Computed values

- Ga3Ti5Mg (space group P6_3/mcm), (10-10)-oriented surface: RPBE (remark: on the Ti2Ga side of (10−10), next to Ti) DFT-RPBE H2O dissociation barrier relative to the adsorbed molecule 0.29 eV, transition-state energy ETS for dissociative adsorption of H2O with the RPBE functional -0.256 eV, RPBE dissociative adsorption energy of H2O (adjacent fragments) -2.03 eV